Ga2B5N6P (R3m, rhombohedral)
functional: PET-MAD-S 1.6 (machine-learned potential)
unit cell volume (hexagonal axes, Z = 3): 345.1 Å³

ScAlSb2 (P63mc)
functional: SevenNet-0 (machine-learned potential)
unit cell volume (8 atoms): 224.3 Å³